First-principles data

r2SCAN+rVV10 gives FeCH3PO3·H2O [Pc] a volume of 10 Å³ per atom.

r²SCAN predicts that Ca3NH [No. 156] has a magnetic moment of 0.0 μB per atom.

PET-OMAD-S+D3(BJ) (machine-learned potential) predicts that a sheet of ordered In0.5Ga0.5S [No. 160] (2 layers) has a cleavage energy of 0.5 J/m².

r2SCAN+rVV10 predicts that Fe2Al3S7 [No. 1] has a volume of 21 Å³ per atom.